Simulation summary

Formula; Method; Result
marcasite FeTe₂; r2SCAN; mean longitudinal polar phonon 35 meV
I41/amd MoB(001) on P63mc AlN(10-10); r2SCAN+rVV10; "shortest distance across 2.12 Å; interface dipole 0.0821 eV"